TaNbTiN₃ [#189]
functional: PET-OMat-S (machine-learned potential)
cell volume V (Z = 2): 134.5 Å³

Ba₃In₂As₃P [#8]
functional: SevenNet-0 (machine-learned potential)
cell volume V: 573.0 Å³
number of atoms in the cell: 18

Ga5Ge [Cmmm]
functional: r2SCAN meta-GGA
cell volume V (12 atoms): 217.2 Å³
volume per atom: 18.10 Å³

Sc₄AgAl₃ [#139]
functional: HSE06 hybrid DFT
cell volume V: 314.7 Å³
number of formula units Z: 2

ScNi [#221]
functional: BEEF-vdW
cell volume V: 32.04 Å³
number of atoms in the cell: 2
volume per atom: 16.02 Å³

Sc₅Rh₃ [#65]
functional: r2SCAN meta-GGA
cell volume V (16 atoms): 288.6 Å³
volume per atom: 18.04 Å³

S₃Cl [#5]
functional: r2SCAN+D4
cell volume V (32 atoms): 880.6 Å³

Ba₃PtO₅ [#127]
functional: r2SCAN meta-GGA
cell volume V: 322.0 Å³
number of formula units Z: 2
volume per atom: 17.89 Å³